Experimental results

According to lab measurements, I (mean over temperature range, 281 to 371 K) has a heat capacity of 3.45 k_B per atom.

In the laboratory, I (mean over 0-100 C, 273 to 373 K) shows a heat capacity of 3.51 k_B per atom.

According to lab measurements, I (constant pressure, 293 K) has a heat capacity of 3.48 k_B per atom.

In the laboratory, I (mean over temperature range, 282 to 371 K) shows a heat capacity of 3.51 k_B per atom.